{"formula": "half-Heusler LiCdAs", "sg": "F-43m, No. 216", "xc": "DFT-r2SCAN", "unit-cell volume (12 atoms) [Å³]": 247.4, "volume per atom [Å³]": 20.62}
{"formula": "LaIr3", "sg": "R-3m, No. 166", "xc": "rVV10", "volume of the unit cell (hexagonal axes, 36 atoms) [Å³]": 699.5, "volume per atom [Å³]": 19.43}
{"formula": "BaTa2P2", "sg": "I4/mmm, No. 139", "xc": "DFT-HSE06", "unit-cell volume [Å³]": 218.7, "number of formula units Z": 2}
{"formula": "W", "sg": "Fm-3m, No. 225", "xc": "vdW-DF-cx", "unit cell volume [Å³]": 64.72, "number of atoms in the cell": 4, "volume per atom [Å³]": 16.18}
{"formula": "Ca2Mg2AsS2Cl", "sg": "Imm2, No. 44", "xc": "DFT-PBEsol", "unit cell volume [Å³]": 340.9, "number of atoms in the cell": 16}
{"formula": "Cs2La6N2Te7", "sg": "C2/m", "xc": "r²SCAN+rVV10", "cell volume V (34 atoms) [Å³]": 1269}
{"formula": "BaBePH", "sg": "P3m1, No. 156", "xc": "MACE-MPA-0 (machine-learned potential)", "unit cell volume [Å³]": 71.66, "number of formula units Z": 1}
{"formula": "Ca3BAsO3", "sg": "P6_3/mmc, No. 194", "xc": "DFT-PBEsol", "unit cell volume [Å³]": 265.2, "number of atoms in the cell": 16, "volume per atom [Å³]": 16.57}